When V<sub>4</sub>W<sub>3</sub> [I4/mmm] is calculated with DFT (r2SCAN), the V/N is 14.4 Å^3/atom.